According to DFT (r2SCAN), InGe (space group I-4m2) has a unit-cell volume of 90.57 Å³, a number of formula units Z of 2 and a volume per atom of 22.64 Å³. At the DFT (r2SCAN) level, BaCaIn2Al2Te8 (space group P422) shows a unit-cell volume of 503.2 Å³ and a number of formula units Z of 1.